DFT results

Nb3Se2 (space group I4/mmm) by vdW-DF3-opt2 → net magnetic moment 0.00 μB/atom
HfNi15Si4 (space group P4/mmm) by r²SCAN → resistivity times mean free path along worst axis 44.2 ×10⁻¹⁶ Ω m²
Bi4Ca3Mn4Te (space group R-3m) by HSE → calculated least direct gap 1.40 eV
Ag2In4Sc (space group P4/mmm) by r²SCAN → density 7.74 g/cm³, energy above competing phases 21 meV/atom, cohesive energy 3.00 eV/atom, states at Fermi level 0.34 per eV per atom